First-principles data

Cs5HoTe4 (P-4m2, #115) by DFT (PBE) (remark: 4f levels left out) => calculated energy band gap 1.93 eV
BeUO4 (Cmcm, #63) by r²SCAN+rVV10 => crystallographic density D_x 7.24 g/cm^3, decomposition energy (negative if stable) 77 meV/atom, crystal binding energy relative to isolated atoms 6.64 eV/atom